compound; symmetry; theory; result
rubidium silver selenide (RbAg₅Se₃); No. 125; r2SCAN+rVV10; "conventional cell volume 400.3 Å³; number of formula units Z 2; volume per atom 22.24 Å³"
Sr2TiO3F2; P4/nmm; r²SCAN; conventional cell volume (16 atoms) 224.0 Å³